Simulation summary

With r2SCAN+rVV10, we obtain for monoclinic Cs3Dy2YS6 (C2/m, no. 12) a unit cell volume of 685.4 Å³ and a number of formula units Z of 2. With HSE12s, we obtain for trigonal Mo2CrRuN4 (P-3m1, no. 164) a unit cell volume of 75.27 Å³, a number of atoms in the cell of 8 and a volume per atom of 9.409 Å³. With DFT (r2SCAN), we obtain for AgMgAlCl6 (P-31c) a unit cell volume (Z = 2) of 400.0 Å³ and a volume per atom of 22.22 Å³. Calculations on hexagonal Th3Pd5 (P-62m, no. 189) with DFT (r2SCAN) yield a unit cell volume (Z = 1) of 175.0 Å³.